{"formula": "hexagonal KNbS2", "sg": "No. 194", "xc": "r²SCAN+rVV10", "ρ_calc [g/cc]": 4.09, "energy above the convex hull of competing phases [meV atom⁻¹]": 5, "cohesive energy [eV/atom]": 4.88}